{"compound": "tetragonal Rh₄Mo", "space_group": "I4/mmm", "method": "HISS", "unit-cell volume (Z = 2) [Å³]": 137.2}
{"compound": "In2Ga3P3Sb2", "space_group": "R3m", "method": "PET-OMAD-S (machine-learned potential)", "unit cell volume (hexagonal axes) [Å³]": 761.8, "number of formula units Z": 3}